DFT results

r²SCAN with HSE06 band edges gives Al on Zr's site in Zr3O3N2 (Cmcm) (site 4c at 0 0.19 0.25) (remark: further charges may be stable) an emission width at 300 K (electron capture at charge 0) of 0.59 eV.